{"compound": "WSi2N4", "space_group": "P6_3/mmc", "method": "r²SCAN+rVV10", "unit cell volume (14 atoms) [Å³]": 145.9}
{"compound": "Heusler compound Ru2CrSi", "method": "PBE", "unit cell volume (Z = 4) [Å³]": 206.7}
{"compound": "Na6Si3OS8", "space_group": "P2_1/c", "method": "HSEsol", "unit cell volume (Z = 4) [Å³]": 1555}
{"compound": "GeSb2S4", "space_group": "I-4m2", "method": "LDA", "unit cell volume (14 atoms) [Å³]": 309.2}
{"compound": "CrSbO4", "space_group": "I4_1md", "method": "r²SCAN+U", "unit cell volume [Å³]": 259.9, "number of formula units Z": 4}
{"compound": "CuGaS2", "space_group": "F-43m", "method": "r2SCAN", "unit cell volume [Å³]": 1200, "number of formula units Z": 16}
{"compound": "In5GaN6", "space_group": "P-4m2", "method": "PBEsol", "unit cell volume [Å³]": 177.1, "number of formula units Z": 1}
{"compound": "Th3P4-type Zr3N4", "method": "AM05", "unit cell volume [Å³]": 300.5, "number of atoms in the cell": 28, "volume per atom [Å³]": 10.73}
{"compound": "HfSSe", "space_group": "P21/m", "method": "SevenNet-0+D3(BJ) (machine-learned potential)", "unit cell volume [Å³]": 136.4, "number of formula units Z": 2, "volume per atom [Å³]": 22.74}
{"compound": "SbAs2", "space_group": "P-3m1", "method": "r2SCAN", "unit cell volume [Å³]": 153.9, "number of formula units Z": 2}
{"compound": "Fe2PtPd", "space_group": "Pmmm", "method": "PET-OMat-S (machine-learned potential)", "unit cell volume (4 atoms) [Å³]": 52.40, "volume per atom [Å³]": 13.10}
{"compound": "Nb10W", "space_group": "C2/m", "method": "MACE-MPA-0 (machine-learned potential)", "unit cell volume (22 atoms) [Å³]": 396.7}
{"compound": "AgCO2N6", "space_group": "P2/c", "method": "r2SCAN", "unit cell volume (40 atoms) [Å³]": 486.8}
{"compound": "V2Si2O7", "space_group": "P-1", "method": "r²SCAN+rVV10", "unit cell volume (Z = 1) [Å³]": 117.6}
{"compound": "Ca2Pt6AsP", "space_group": "Pmmn", "method": "r2SCAN", "unit cell volume [Å³]": 380.8, "number of formula units Z": 2}
{"compound": "Cd6Se3Te2S", "space_group": "P31m", "method": "PBEsol", "unit cell volume (Z = 1) [Å³]": 352.7, "volume per atom [Å³]": 29.39}